First-principles data

a-P0.9Ca0.1O2.35/GaN interface by r²SCAN (remark: a learned potential made the glass) → insulator density 2.059 g/cm^3, ion-clamped dielectric constant of the insulator 2.060